Simulation summary

Ba3Sc2S6 (I4/mmm) | r²SCAN-L | cell volume (Z = 2) 603.3 Å³
LuCuO3 (Cmcm) | r²SCAN+U+rVV10 | cell volume (Z = 4) 226.0 Å³ | volume per atom 11.30 Å³
La2Co2Cd (P4/mbm) | DFT (PBE) | cell volume 225.7 Å³ | number of formula units Z 2
Mo8Sn (I4/mmm) | PET-OMat-S (machine-learned potential) | cell volume 296.3 Å³ | number of formula units Z 2
RhPtAg (P2/m) | MACE-MPA-0 (machine-learned potential) | cell volume 94.56 Å³ | number of formula units Z 2
anti-ThCr2Si2-type La2BiO2 | HSE12s | cell volume (10 atoms) 235.7 Å³
cubic CaZrO3 (Pm-3m) | HSE06+D3 | cell volume 67.60 Å³ | number of atoms in the cell 5 | volume per atom 13.52 Å³
Ti3Ni5 (Im-3m) | EAM (force field) | cell volume 215.6 Å³ | number of formula units Z 2